According to DFT (PBEsol), hexagonal In<sub>2</sub>CO<sub>3</sub> (P6<sub>3</sub>/mcm) has a unit cell volume of 186.2 Å³ and a number of formula units Z of 2.
According to r²SCAN+rVV10, MnGeOSe (P4/nmm) has a unit cell volume of 168.6 Å³ and a number of atoms in the cell of 8.
According to SevenNet-0+D3(BJ) (machine-learned potential), t-HfO<sub>2</sub> has a unit cell volume (6 atoms) of 66.12 Å³ and a volume per atom of 11.02 Å³.
According to r²SCAN+D3(BJ), monoclinic V<sub>2</sub>Mg<sub>2</sub>IBr<sub>7</sub> (Cm) (remark: not the ground state) has a unit cell volume of 650.5 Å³ and a number of formula units Z of 2.